| Formula | Symmetry | Theory | Result |
|---|---|---|---|
| Sr2NiOsO6 | R-3 | r²SCAN+U | convex hull distance ΔE<sub>hull</sub> 0.0 meV/atom; electronic DOS g(E<sub>F</sub>) 0.44 per eV per atom; γ<sub>bare</sub> 10.4 mJ/(mol K²); mass density 7.10 g/cm³; ΔH<sub>f</sub> (incl. SOC) -2.168 eV atom⁻¹ |
| PbMnO3 | P2/c | r²SCAN+U+rVV10 | convex hull distance ΔE<sub>hull</sub> 127 meV/atom; electronic DOS g(E<sub>F</sub>) 0.33 per eV per atom; γ<sub>bare</sub> 3.90 mJ/(mol K²); mass density 7.02 g/cm³; ΔH<sub>f</sub> (incl. SOC) -1.504 eV atom⁻¹ |
| LaS<sub>8</sub>Zr<sub>4</sub> | R-3m | r2SCAN | convex hull distance ΔE<sub>hull</sub> 21 meV/atom; E<sub>coh</sub> 5.84 eV atom⁻¹; electronic DOS g(E<sub>F</sub>) 0.30 per eV per atom; γ<sub>bare</sub> 9.4 mJ/(mol K²); mass density 4.00 g/cm³ |
| As<sub>6</sub>Pd<sub>21</sub>Sr<sub>2</sub> | Fm-3m | r2SCAN | convex hull distance ΔE<sub>hull</sub> 0.0 meV/atom; E<sub>coh</sub> 4.17 eV atom⁻¹; electronic DOS g(E<sub>F</sub>) 0.28 per eV per atom; γ<sub>bare</sub> 18.9 mJ/(mol K²); mass density 9.80 g/cm³ |
| PtS<sub>5</sub>Ta<sub>2</sub> | Cmcm | r²SCAN+rVV10 | convex hull distance ΔE<sub>hull</sub> 104 meV/atom; E<sub>coh</sub> 5.72 eV atom⁻¹; electronic DOS g(E<sub>F</sub>) 0.10 per eV per atom; γ<sub>bare</sub> 2.00 mJ/(mol K²); mass density 7.23 g/cm³; ΔH<sub>f</sub> (incl. SOC) -0.935 eV atom⁻¹ |
| BaCoGe | Cmme | r²SCAN+rVV10 | convex hull distance ΔE<sub>hull</sub> 138 meV/atom; E<sub>coh</sub> 4.12 eV atom⁻¹; electronic DOS g(E<sub>F</sub>) 0.49 per eV per atom; γ<sub>bare</sub> 3.45 mJ/(mol K²); mass density 5.36 g/cm³ |
| Ga<sub>7</sub>Mg | Fm-3m | r2SCAN | convex hull distance ΔE<sub>hull</sub> 111 meV/atom; E<sub>coh</sub> 2.65 eV atom⁻¹; electronic DOS g(E<sub>F</sub>) 0.37 per eV per atom; γ<sub>bare</sub> 6.88 mJ/(mol K²); mass density 5.95 g/cm³ |
| CuNiSn | P4<sub>2</sub>/mmc | r2SCAN | convex hull distance ΔE<sub>hull</sub> 92 meV/atom; E<sub>coh</sub> 3.99 eV atom⁻¹; electronic DOS g(E<sub>F</sub>) 0.40 per eV per atom; γ<sub>bare</sub> 2.85 mJ/(mol K²); mass density 8.26 g/cm³; ΔH<sub>f</sub> (incl. SOC) -0.050 eV atom⁻¹ |
| GaNi<sub>3</sub>Ti<sub>4</sub> | R-3m | r2SCAN | convex hull distance ΔE<sub>hull</sub> 70 meV/atom; E<sub>coh</sub> 4.82 eV atom⁻¹; electronic DOS g(E<sub>F</sub>) 1.09 per eV per atom; γ<sub>bare</sub> 20.56 mJ/(mol K²); mass density 6.49 g/cm³ |
| Al<sub>4</sub>MnNi<sub>2</sub> | R-3m | r2SCAN | convex hull distance ΔE<sub>hull</sub> 19 meV/atom; E<sub>coh</sub> 4.37 eV atom⁻¹; electronic DOS g(E<sub>F</sub>) 0.30 per eV per atom; γ<sub>bare</sub> 4.90 mJ/(mol K²); mass density 4.91 g/cm³ |
| Ce<sub>2</sub>HfN<sub>4</sub>Np | P2/m | r2SCAN | convex hull distance ΔE<sub>hull</sub> 11 meV/atom; E<sub>coh</sub> 6.47 eV atom⁻¹; electronic DOS g(E<sub>F</sub>) 0.63 per eV per atom; γ<sub>bare</sub> 11.84 mJ/(mol K²); mass density 10.74 g/cm³; ΔH<sub>f</sub> (incl. SOC) -1.751 eV atom⁻¹ |
| La2Ru7B8 | P42/m | r2SCAN | convex hull distance ΔE<sub>hull</sub> 0.0 meV/atom; E<sub>coh</sub> 6.54 eV atom⁻¹; electronic DOS g(E<sub>F</sub>) 0.11 per eV per atom; γ<sub>bare</sub> 4.6 mJ/(mol K²); mass density 8.46 g/cm³ |
| Mg13Ga3 | Amm2 | r2SCAN | convex hull distance ΔE<sub>hull</sub> 60 meV/atom; E<sub>coh</sub> 1.95 eV atom⁻¹; electronic DOS g(E<sub>F</sub>) 0.35 per eV per atom; γ<sub>bare</sub> 13.3 mJ/(mol K²); mass density 2.56 g/cm³ |
| Sc2Ga2Sn | P4/mbm | r2SCAN | convex hull distance ΔE<sub>hull</sub> 35 meV/atom; E<sub>coh</sub> 4.02 eV atom⁻¹; electronic DOS g(E<sub>F</sub>) 0.35 per eV per atom; γ<sub>bare</sub> 4.10 mJ/(mol K²); mass density 5.82 g/cm³; ΔH<sub>f</sub> (incl. SOC) -0.618 eV atom⁻¹ |
| GeHfY | I4/mmm | r2SCAN | convex hull distance ΔE<sub>hull</sub> 56 meV/atom; E<sub>coh</sub> 5.51 eV atom⁻¹; electronic DOS g(E<sub>F</sub>) 0.66 per eV per atom; γ<sub>bare</sub> 4.68 mJ/(mol K²); mass density 8.26 g/cm³; ΔH<sub>f</sub> (incl. SOC) -0.725 eV atom⁻¹ |
| CrS<sub>2</sub>Sn | P2<sub>1</sub>/m | r²SCAN+rVV10 | convex hull distance ΔE<sub>hull</sub> 33 meV/atom; E<sub>coh</sub> 4.10 eV atom⁻¹; electronic DOS g(E<sub>F</sub>) 0.21 per eV per atom; γ<sub>bare</sub> 2.00 mJ/(mol K²); mass density 4.75 g/cm³; ΔH<sub>f</sub> (incl. SOC) -0.757 eV atom⁻¹ |
| FeV<sub>4</sub>W<sub>3</sub> | P4/mmm | r2SCAN | convex hull distance ΔE<sub>hull</sub> 24 meV/atom; E<sub>coh</sub> 5.98 eV atom⁻¹; electronic DOS g(E<sub>F</sub>) 0.50 per eV per atom; γ<sub>bare</sub> 9.52 mJ/(mol K²); mass density 12.01 g/cm³; ΔH<sub>f</sub> (incl. SOC) -0.061 eV atom⁻¹ |
| B<sub>3</sub>TaV | Cmcm | r2SCAN | convex hull distance ΔE<sub>hull</sub> 19 meV/atom; E<sub>coh</sub> 7.05 eV atom⁻¹; electronic DOS g(E<sub>F</sub>) 0.35 per eV per atom; γ<sub>bare</sub> 4.15 mJ/(mol K²); mass density 9.64 g/cm³; ΔH<sub>f</sub> (incl. SOC) -0.806 eV atom⁻¹ |
| Ca<sub>2</sub>CuSn<sub>6</sub> | Amm2 | r2SCAN | convex hull distance ΔE<sub>hull</sub> 39 meV/atom; E<sub>coh</sub> 3.40 eV atom⁻¹; electronic DOS g(E<sub>F</sub>) 0.34 per eV per atom; γ<sub>bare</sub> 7.20 mJ/(mol K²); mass density 5.97 g/cm³; ΔH<sub>f</sub> (incl. SOC) -0.329 eV atom⁻¹ |
| Ce<sub>3</sub>N<sub>6</sub>Pu<sub>2</sub>Th | C2/m | r2SCAN | convex hull distance ΔE<sub>hull</sub> 17 meV/atom; E<sub>coh</sub> 6.09 eV atom⁻¹; electronic DOS g(E<sub>F</sub>) 0.72 per eV per atom; γ<sub>bare</sub> 20.3 mJ/(mol K²); mass density 10.44 g/cm³; ΔH<sub>f</sub> (incl. SOC) -1.673 eV atom⁻¹ |
| GaRu<sub>3</sub>V<sub>2</sub> | P4/mmm | r2SCAN | convex hull distance ΔE<sub>hull</sub> 43 meV/atom; E<sub>coh</sub> 5.61 eV atom⁻¹; electronic DOS g(E<sub>F</sub>) 0.65 per eV per atom; γ<sub>bare</sub> 9.12 mJ/(mol K²); mass density 9.83 g/cm³ |
| W3Mo4 | I4/mmm | r2SCAN | convex hull distance ΔE<sub>hull</sub> 6 meV/atom; E<sub>coh</sub> 6.63 eV atom⁻¹; electronic DOS g(E<sub>F</sub>) 0.52 per eV per atom; γ<sub>bare</sub> 8.61 mJ/(mol K²); mass density 14.07 g/cm³; ΔH<sub>f</sub> (incl. SOC) 0.008 eV atom⁻¹ |
| CeScSi-type GdGeTi | - | r2SCAN | convex hull distance ΔE<sub>hull</sub> 0.0 meV/atom; E<sub>coh</sub> 5.00 eV atom⁻¹; electronic DOS g(E<sub>F</sub>) 0.32 per eV per atom; γ<sub>bare</sub> 2.28 mJ/(mol K²); mass density 7.15 g/cm³ |
| Sc3CuZn2 | P4/mmm | r2SCAN | convex hull distance ΔE<sub>hull</sub> 2 meV/atom; E<sub>coh</sub> 3.51 eV atom⁻¹; electronic DOS g(E<sub>F</sub>) 0.67 per eV per atom; γ<sub>bare</sub> 9.48 mJ/(mol K²); mass density 5.07 g/cm³ |